crystal & symmetry & theory & total magnetic moment per atom [μB/atom] \\
\hline
rhombohedral Li3PH2 & R3c & r2SCAN & 0.00 \\
monoclinic Na4FeO3 & Cc & r2SCAN & 0.00 \\